{"compound": "tetragonal SrTiIr", "space_group": "P4/nmm", "method": "r2SCAN meta-GGA", "(ρλ)_max (worst transport axis) [×10⁻¹⁶ Ω m²]": 56.2}
{"compound": "LaAg6Sn6", "space_group": "Immm", "method": "r2SCAN meta-GGA", "(ρλ)_max (worst transport axis) [×10⁻¹⁶ Ω m²]": 24.0}
{"compound": "orthorhombic HfAuZn3", "space_group": "Pnma", "method": "r2SCAN meta-GGA", "(ρλ)_max (worst transport axis) [×10⁻¹⁶ Ω m²]": 29.9}
{"compound": "tetragonal Au2Zn2Bi", "space_group": "I4/mmm", "method": "r2SCAN meta-GGA", "(ρλ)_max (worst transport axis) [×10⁻¹⁶ Ω m²]": 15.6}
{"compound": "orthorhombic CaRu2Al10", "space_group": "Cmcm", "method": "r2SCAN meta-GGA", "(ρλ)_max (worst transport axis) [×10⁻¹⁶ Ω m²]": 41.4}
{"compound": "tetragonal LaAl12", "space_group": "I4/mmm", "method": "r2SCAN meta-GGA", "(ρλ)_max (worst transport axis) [×10⁻¹⁶ Ω m²]": 10.8}
{"compound": "monoclinic Mg3Ni2Si4", "space_group": "C2/m", "method": "r2SCAN meta-GGA", "(ρλ)_max (worst transport axis) [×10⁻¹⁶ Ω m²]": 24.9}
{"compound": "tetragonal Cu2MgAlS4", "space_group": "I-42m", "method": "r2SCAN meta-GGA", "(ρλ)_max (worst transport axis) [×10⁻¹⁶ Ω m²]": 90.8, "charge-current spin polarization Pj [%]": -85}
{"compound": "tetragonal NbNi15Cu4", "space_group": "P4/mmm", "method": "r2SCAN meta-GGA", "(ρλ)_max (worst transport axis) [×10⁻¹⁶ Ω m²]": 24.1, "charge-current spin polarization Pj [%]": 27}
{"compound": "orthorhombic Nb14IrPt", "space_group": "Cmmm", "method": "r2SCAN meta-GGA", "(ρλ)_max (worst transport axis) [×10⁻¹⁶ Ω m²]": 12.2}
{"compound": "orthorhombic Ba2RhAu", "space_group": "Amm2", "method": "r2SCAN meta-GGA", "(ρλ)_max (worst transport axis) [×10⁻¹⁶ Ω m²]": 115}
{"compound": "orthorhombic La5Al2Ge2", "space_group": "Cmce", "method": "r2SCAN meta-GGA", "(ρλ)_max (worst transport axis) [×10⁻¹⁶ Ω m²]": 158}
{"compound": "tetragonal Y2ScGe2", "space_group": "P4/mbm", "method": "r2SCAN meta-GGA", "(ρλ)_max (worst transport axis) [×10⁻¹⁶ Ω m²]": 45.4, "charge-current spin polarization Pj [%]": 22}
{"compound": "monoclinic Ba5Sr2Au4", "space_group": "C2/m", "method": "r2SCAN meta-GGA", "(ρλ)_max (worst transport axis) [×10⁻¹⁶ Ω m²]": 45.4, "charge-current spin polarization Pj [%]": 5}
{"compound": "tetragonal ScGa6", "space_group": "P4/nbm", "method": "r2SCAN meta-GGA", "(ρλ)_max (worst transport axis) [×10⁻¹⁶ Ω m²]": 35.9}
{"compound": "hexagonal CaInGa", "space_group": "P63mc", "method": "r2SCAN meta-GGA", "(ρλ)_max (worst transport axis) [×10⁻¹⁶ Ω m²]": 161}
{"compound": "tetragonal LaTaRu2", "space_group": "P4/mmm", "method": "r2SCAN meta-GGA", "(ρλ)_max (worst transport axis) [×10⁻¹⁶ Ω m²]": 11.5}
{"compound": "tetragonal MnNiIr6", "space_group": "P4/mmm", "method": "r2SCAN meta-GGA", "(ρλ)_max (worst transport axis) [×10⁻¹⁶ Ω m²]": 7.53, "charge-current spin polarization Pj [%]": 15}
{"compound": "tetragonal Sr4ZnGa", "space_group": "P4/mmm", "method": "r2SCAN+rVV10", "(ρλ)_max (worst transport axis) [×10⁻¹⁶ Ω m²]": 51.3, "charge-current spin polarization Pj [%]": 3}
{"compound": "monoclinic Ca2MgAu2In3", "space_group": "Cm", "method": "r2SCAN meta-GGA", "(ρλ)_max (worst transport axis) [×10⁻¹⁶ Ω m²]": 24.1}
{"compound": "tetragonal Ta2RuPd", "space_group": "P4/mmm", "method": "r2SCAN meta-GGA", "(ρλ)_max (worst transport axis) [×10⁻¹⁶ Ω m²]": 25.3}
{"compound": "orthorhombic Sc5TiCo6", "space_group": "Cmmm", "method": "r2SCAN meta-GGA", "(ρλ)_max (worst transport axis) [×10⁻¹⁶ Ω m²]": 17.0, "charge-current spin polarization Pj [%]": 53}
{"compound": "rhombohedral Y8As3PSe4", "space_group": "R-3m", "method": "r2SCAN meta-GGA", "(ρλ)_max (worst transport axis) [×10⁻¹⁶ Ω m²]": 23.6}
{"compound": "hexagonal La3Ir2CuIn3", "space_group": "P-62m", "method": "r2SCAN meta-GGA", "(ρλ)_max (worst transport axis) [×10⁻¹⁶ Ω m²]": 28.9}
{"compound": "orthorhombic Y3Ni4P4", "space_group": "Immm", "method": "r2SCAN meta-GGA", "(ρλ)_max (worst transport axis) [×10⁻¹⁶ Ω m²]": 89.2}
{"compound": "La2TiPt3Si4", "space_group": "P-4m2", "method": "r2SCAN meta-GGA", "(ρλ)_max (worst transport axis) [×10⁻¹⁶ Ω m²]": 171}
{"compound": "orthorhombic CaMg3Pd", "space_group": "Pnma", "method": "r2SCAN meta-GGA", "(ρλ)_max (worst transport axis) [×10⁻¹⁶ Ω m²]": 20.0}
{"compound": "Sr2PtZn2", "space_group": "C2/m", "method": "r2SCAN meta-GGA", "(ρλ)_max (worst transport axis) [×10⁻¹⁶ Ω m²]": 27.5}
{"compound": "orthorhombic Au2PdAl", "space_group": "Cmcm", "method": "r2SCAN meta-GGA", "(ρλ)_max (worst transport axis) [×10⁻¹⁶ Ω m²]": 14.7}
{"compound": "orthorhombic Sr4IrSn8", "space_group": "Pmm2", "method": "r2SCAN meta-GGA", "(ρλ)_max (worst transport axis) [×10⁻¹⁶ Ω m²]": 160}
{"compound": "tetragonal Zr5Ni", "space_group": "P4/mmm", "method": "r2SCAN meta-GGA", "(ρλ)_max (worst transport axis) [×10⁻¹⁶ Ω m²]": 26.0}
{"compound": "tetragonal CaTiPt2Al", "space_group": "I-4m2", "method": "r2SCAN meta-GGA", "(ρλ)_max (worst transport axis) [×10⁻¹⁶ Ω m²]": 23.9}